First-principles data

Compound  Symmetry  experiment  Functional  Result
Li5V3O8  P1  -  r²SCAN+U  theoretical density 3.84 g/cm³; signed distance to the hull of all other phases (positive above) 36 meV atom⁻¹
GdAu2  Cmcm  -  r²SCAN  theoretical density 14.02 g/cm³; energy of cohesion 4.42 eV/atom; density of states at the Fermi level 0.526 per eV per atom
Fe2O3  R-3, No. 148  Fe2O3 (α (hematite), R-3c): density = 5.26 g/cm³  r²SCAN+U  theoretical density 4.97 g/cm³; signed distance to the hull of all other phases (positive above) 85 meV atom⁻¹
RbNiIO6  P312, No. 149  -  PBE  theoretical density 4.24 g/cm³; signed distance to the hull of all other phases (positive above) 19 meV atom⁻¹; energy of cohesion 3.57 eV/atom
Rh2CoGe  I4/mmm, No. 139  -  r²SCAN  theoretical density 10.62 g/cm³; signed distance to the hull of all other phases (positive above) 56 meV atom⁻¹; energy of cohesion 5.17 eV/atom; density of states at the Fermi level 0.34 per eV per atom
Cs2MgCrCl6  C2/m, No. 12  -  r²SCAN+U+rVV10  theoretical density 3.35 g/cm³; signed distance to the hull of all other phases (positive above) 6 meV atom⁻¹
orthorhombic InCl  -  InCl (P213): density = 4180 kg/m³ (298 K), cohesive energy = 2.95 eV per atom  PBE  theoretical density 3.67 g/cm³; signed distance to the hull of all other phases (positive above) 27 meV atom⁻¹; energy of cohesion 2.71 eV/atom
CaAg2Tl  Pmma  -  r²SCAN  theoretical density 8.11 g/cm³; signed distance to the hull of all other phases (positive above) 15 meV atom⁻¹; energy of cohesion 2.73 eV/atom; density of states at the Fermi level 0.39 per eV per atom
YInSe2  R-3m, No. 166  -  r²SCAN  theoretical density 5.25 g/cm³; signed distance to the hull of all other phases (positive above) 36 meV atom⁻¹; energy of cohesion 4.41 eV/atom
LuN  Fm-3m, No. 225  density = 11.59 g/cm³ (cubic, theoretical density)  r²SCAN+rVV10  theoretical density 11.92 g/cm³; signed distance to the hull of all other phases (positive above) -755 meV atom⁻¹; energy of cohesion 6.85 eV/atom
Ba2Sc2S5  Ima2, No. 46  -  r²SCAN+rVV10  theoretical density 3.56 g/cm³; energy of cohesion 5.44 eV/atom
Li5Cu9Al2Si4  P-4m2, No. 115  -  PBEsol  theoretical density 5.41 g/cm³; density of states at the Fermi level 0.20 per eV per atom
YRh3Ga2  Imma, No. 74  -  r²SCAN  theoretical density 8.85 g/cm³; energy of cohesion 5.19 eV/atom; density of states at the Fermi level 0.50 per eV per atom
ThCu2Sn2  P4/nmm, No. 129  -  r²SCAN  theoretical density 9.54 g/cm³; signed distance to the hull of all other phases (positive above) 12 meV atom⁻¹; energy of cohesion 4.42 eV/atom; density of states at the Fermi level 0.22 per eV per atom
CsMnO(TeO3)  C2/m, No. 12  -  r²SCAN+U  theoretical density 4.87 g/cm³; signed distance to the hull of all other phases (positive above) 4 meV atom⁻¹
TbBiTe3  Fddd, No. 70  -  r²SCAN+rVV10  theoretical density 6.90 g/cm³; signed distance to the hull of all other phases (positive above) 43 meV atom⁻¹